Ti$_{2}$CN (space group P4/mmm, #123)
functional: time-dependent r2SCAN
main EELS peak energy (TDDFT): 24.7 eV

RuO2 (space group I41/amd)
functional: time-dependent r2SCAN
main EELS peak energy (TDDFT): 29.5 eV

Al$_{2}$Si$_{2}$O$_{7}$ (space group C2/c, #15)
functional: time-dependent r2SCAN
main EELS peak energy (TDDFT): 25.1 eV